- RbMnO2 (space group #14): r²SCAN+U+rVV10 cell volume V 108.9 Å³, number of formula units Z 2
- Pd (space group Fm-3m): DFT (PBE) cell volume V (4 atoms) 61.79 Å³
- Li4ZrTiSi2O10 (space group #99): rigid-ion Morse (force field) (remark: doubtful: it relaxed to a cell whose proportions differ from the given one's by over 8%) cell volume V 186.3 Å³, number of formula units Z 1
- Fr2CdH4 (space group #139): r²SCAN+D3(BJ) cell volume V (Z = 2) 291.8 Å³
- SrCaMg4 (space group P63mc): PET-MAD-S 1.6 (machine-learned potential) cell volume V 364.2 Å³, number of atoms in the cell 12
- CdIr2Sn2 (space group #164): MS0 cell volume V 95.05 Å³, number of formula units Z 1, volume per atom 19.01 Å³
- MgIr2 (space group #194): DFT (PBEsol) cell volume V 192.3 Å³, number of formula units Z 4
- K2AgBi (space group #63): SevenNet-0 (machine-learned potential) cell volume V 586.2 Å³, number of formula units Z 4, volume per atom 36.64 Å³
- AgMn(SO4)2 (space group #12): r²SCAN+U cell volume V 301.0 Å³, number of atoms in the cell 24, volume per atom 12.54 Å³
- HfTaTi2N4 (space group #25): OFR2 cell volume V 81.91 Å³, number of formula units Z 1
- HfZrS2Se2 (space group Cm): PET-OMAD-S+D3(BJ) (machine-learned potential) cell volume V 257.5 Å³, number of formula units Z 2
- Pb2HfSnO6 (space group #123): DFT (PBE) cell volume V (10 atoms) 141.8 Å³